DFT results

compound; symmetry; functional; remark; result
Ca4P2Se; No. 227; r2SCAN + SOC; -; undoped Seebeck coefficient with scattering by density of states (900 K) -858 μV/K
hexagonal barium titanium trisulfide; No. 194; r2SCAN + SOC; The undoped crystal's own electrons and holes change the coefficient by 10 μV/K or more up to 10²⁰ per cm³ at 300 K, up to 10²⁰ at 600 K and up to 10²¹ at 900 K, and the second set's often at heavier doping and lower temperature too. Those values, of which some even have their sign reversed, hang on the overlap, and on giving electrons and holes the same relaxation time. r2SCAN can close a real gap. HSE06 gives these bands a gap of 0.17 eV; "undoped Seebeck coefficient with scattering by density of states (300 K) -17 μV/K; undoped Seebeck coefficient with scattering by density of states (600 K) -37 μV/K; undoped Seebeck coefficient with scattering by density of states (900 K) -49 μV/K"
hexagonal WSi2; P6222; HSE06 + SOC; -; "undoped Seebeck coefficient with scattering by density of states (300 K) -136 μV/K; undoped Seebeck coefficient with scattering by density of states (600 K) 14 μV/K; undoped Seebeck coefficient with scattering by density of states (900 K) 80 μV/K"
VAg3S4; No. 31; HSE06 + SOC; -; undoped Seebeck coefficient with scattering by density of states (900 K) 725 μV/K
ZnCu2GeTe3S; No. 8; HSE06 + SOC; -; "undoped Seebeck coefficient with scattering by density of states (300 K) -366 μV/K; undoped Seebeck coefficient with scattering by density of states (600 K) -259 μV/K; undoped Seebeck coefficient with scattering by density of states (900 K) -198 μV/K"
MgBaSi; No. 129; HSE06 + SOC; -; "undoped Seebeck coefficient with scattering by density of states (300 K) 3 μV/K; undoped Seebeck coefficient with scattering by density of states (600 K) -3 μV/K; undoped Seebeck coefficient with scattering by density of states (900 K) -10 μV/K"
Fe(C4H4N8)(SCN)2·2H2O; No. 2; r2SCAN + SOC; "The undoped crystal's own electrons and holes change the coefficient by 10 μV/K or more up to 10¹⁹ per cm³ at 600 K and up to 10²⁰ at 900 K, and the second set's often at heavier doping and lower temperature too. Those values hang on the gap, and on giving electrons and holes the same relaxation time. r2SCAN usually makes a gap too narrow; The holes are so heavy that they may hop rather than move in bands, which the calculation assumes"; "undoped Seebeck coefficient with scattering by density of states (600 K) -163 μV/K; undoped Seebeck coefficient with scattering by density of states (900 K) -102 μV/K"
Bi2Ca2O7; No. 74; r2SCAN + SOC; The undoped crystal's own electrons and holes change the coefficient by 10 μV/K or more up to 10¹⁹ per cm³ at 900 K, and the second set's often at heavier doping and lower temperature too. Those values, of which some even have their sign reversed, hang on the gap, and on giving electrons and holes the same relaxation time. r2SCAN usually makes a gap too narrow. HSE06 gives these bands a gap of 1.93 eV; "undoped Seebeck coefficient with scattering by density of states (600 K) -812 μV/K; undoped Seebeck coefficient with scattering by density of states (900 K) -523 μV/K"
Ba8As5F; No. 82; r2SCAN + SOC; The undoped crystal's own electrons and holes change the coefficient by 10 μV/K or more up to 10¹⁸ per cm³ at 900 K, and the second set's often at heavier doping and lower temperature too. Those values hang on the gap, and on giving electrons and holes the same relaxation time. r2SCAN usually makes a gap too narrow. HSE06 gives these bands a gap of 1.40 eV; "undoped Seebeck coefficient with scattering by density of states (600 K) -762 μV/K; undoped Seebeck coefficient with scattering by density of states (900 K) -552 μV/K"
TbN; Fm-3m; r2SCAN + SOC; The undoped crystal's own electrons and holes change the coefficient by 10 μV/K or more up to 10¹⁹ per cm³ at 600 K and up to 10²⁰ at 900 K, and the second set's often at heavier doping and lower temperature too. Those values, of which some even have their sign reversed, hang on the gap, and on giving electrons and holes the same relaxation time. r2SCAN usually makes a gap too narrow. In the DFT code and without spin-orbit coupling, HSE06 gives these bands a gap of 0.79 eV; "undoped Seebeck coefficient with scattering by density of states (300 K) -440 μV/K; undoped Seebeck coefficient with scattering by density of states (600 K) -271 μV/K; undoped Seebeck coefficient with scattering by density of states (900 K) -212 μV/K"
AuCoS2; No. 166; HSE06 + SOC; -; "undoped Seebeck coefficient with scattering by density of states (600 K) 704 μV/K; undoped Seebeck coefficient with scattering by density of states (900 K) 467 μV/K"
RuNbP; No. 62; HSE06 + SOC; -; "undoped Seebeck coefficient with scattering by density of states (300 K) -6 μV/K; undoped Seebeck coefficient with scattering by density of states (600 K) -11 μV/K; undoped Seebeck coefficient with scattering by density of states (900 K) -9 μV/K"
ReTeS; No. 216; r2SCAN + SOC; The undoped crystal's own electrons and holes change the coefficient by 10 μV/K or more up to 10¹⁹ per cm³ at 300 K, up to 10¹⁹ at 600 K and up to 10²⁰ at 900 K, and the second set's often at heavier doping and lower temperature too. Those values hang on the gap, and on giving electrons and holes the same relaxation time. r2SCAN usually makes a gap too narrow. HSE06 gives these bands a gap of 0.43 eV; "undoped Seebeck coefficient with scattering by density of states (300 K) 164 μV/K; undoped Seebeck coefficient with scattering by density of states (600 K) 155 μV/K; undoped Seebeck coefficient with scattering by density of states (900 K) 138 μV/K"
SnCuLaSe3; No. 11; r2SCAN + SOC; The undoped crystal's own electrons and holes change the coefficient by 10 μV/K or more up to 10¹⁸ per cm³ at 900 K, and the second set's often at heavier doping and lower temperature too. Those values hang on the gap, and on giving electrons and holes the same relaxation time. r2SCAN usually makes a gap too narrow; "undoped Seebeck coefficient with scattering by density of states (600 K) -461 μV/K; undoped Seebeck coefficient with scattering by density of states (900 K) -412 μV/K"
AuLa2As2O; No. 12; r2SCAN + SOC; The undoped crystal's own electrons and holes change the coefficient by 10 μV/K or more up to 10¹⁹ per cm³ at 300 K, up to 10²⁰ at 600 K and up to 10²⁰ at 900 K, and the second set's often at heavier doping and lower temperature too. Those values, of which some even have their sign reversed, hang on the gap, and on giving electrons and holes the same relaxation time. r2SCAN usually makes a gap too narrow. HSE06 gives these bands a gap of 0.27 eV; "undoped Seebeck coefficient with scattering by density of states (300 K) 23 μV/K; undoped Seebeck coefficient with scattering by density of states (600 K) 83 μV/K; undoped Seebeck coefficient with scattering by density of states (900 K) 98 μV/K"
WY3B7; No. 63; HSE06 + SOC; -; "undoped Seebeck coefficient with scattering by density of states (300 K) 5 μV/K; undoped Seebeck coefficient with scattering by density of states (600 K) 2 μV/K; undoped Seebeck coefficient with scattering by density of states (900 K) -6 μV/K"
Ag5SbS4; Cmc21; HSE06 + SOC; -; undoped Seebeck coefficient with scattering by density of states (900 K) -838 μV/K
CaYCuTe3; P21/m; r2SCAN + SOC; The undoped crystal's own electrons and holes change the coefficient by 10 μV/K or more up to 10¹⁸ per cm³ at 600 K and up to 10¹⁹ at 900 K, and the second set's often at heavier doping and lower temperature too. Those values, of which some even have their sign reversed, hang on the gap, and on giving electrons and holes the same relaxation time. r2SCAN usually makes a gap too narrow. HSE06 gives these bands a gap of 0.92 eV; "undoped Seebeck coefficient with scattering by density of states (300 K) -229 μV/K; undoped Seebeck coefficient with scattering by density of states (600 K) -283 μV/K; undoped Seebeck coefficient with scattering by density of states (900 K) -250 μV/K"
Y4Te3S4; No. 12; r2SCAN + SOC; -; undoped Seebeck coefficient with scattering by density of states (900 K) -848 μV/K
SrGa2As2; P2/m; r2SCAN + SOC; The undoped crystal's own electrons and holes change the coefficient by 10 μV/K or more up to 10¹⁹ per cm³ at 900 K, and the second set's often at heavier doping and lower temperature too. Those values hang on the gap, and on giving electrons and holes the same relaxation time. r2SCAN usually makes a gap too narrow. HSE06 gives these bands a gap of 0.83 eV; "undoped Seebeck coefficient with scattering by density of states (300 K) -891 μV/K; undoped Seebeck coefficient with scattering by density of states (600 K) -451 μV/K; undoped Seebeck coefficient with scattering by density of states (900 K) -264 μV/K"
lanthanum copper oxytelluride; No. 129; r2SCAN + SOC; -; "undoped Seebeck coefficient with scattering by density of states (600 K) -366 μV/K; undoped Seebeck coefficient with scattering by density of states (900 K) -283 μV/K"
Ba5Sb2O2; No. 123; HSE06 + SOC; -; "undoped Seebeck coefficient with scattering by density of states (600 K) -31 μV/K; undoped Seebeck coefficient with scattering by density of states (900 K) -82 μV/K"
chromium diphosphide; No. 12; HSE06 + SOC; -; "undoped Seebeck coefficient with scattering by density of states (300 K) 0 μV/K; undoped Seebeck coefficient with scattering by density of states (600 K) -28 μV/K; undoped Seebeck coefficient with scattering by density of states (900 K) -44 μV/K"
ScTlS2; No. 194; r2SCAN + SOC; The undoped crystal's own electrons and holes change the coefficient by 10 μV/K or more up to 10¹⁸ per cm³ at 900 K, and the second set's often at heavier doping and lower temperature too. Those values hang on the gap, and on giving electrons and holes the same relaxation time. r2SCAN usually makes a gap too narrow. HSE06 gives these bands a gap of 1.27 eV; "undoped Seebeck coefficient with scattering by density of states (600 K) 820 μV/K; undoped Seebeck coefficient with scattering by density of states (900 K) 553 μV/K"
CuTaF6; R-3; r2SCAN + SOC; "The undoped crystal's own electrons and holes change the coefficient by 10 μV/K or more up to 10¹⁹ per cm³ at 900 K, and the second set's often at heavier doping and lower temperature too. Those values hang on the gap, and on giving electrons and holes the same relaxation time. r2SCAN usually makes a gap too narrow. HSE06 gives these bands a gap of 2.69 eV; The holes are so heavy that they may hop rather than move in bands, which the calculation assumes"; "undoped Seebeck coefficient with scattering by density of states (600 K) 146 μV/K; undoped Seebeck coefficient with scattering by density of states (900 K) 130 μV/K"